DFT results

tetragonal AgCuAl2Se4 (I-42m) by r2SCAN+D3(BJ)-ATM → unit cell volume 364.2 Å³, number of formula units Z 2
rhombohedral Sn5SSe2Te2 (R3m) by PET-OMAD-S (machine-learned potential) → unit cell volume (hexagonal axes, 30 atoms) 824.1 Å³, volume per atom 27.47 Å³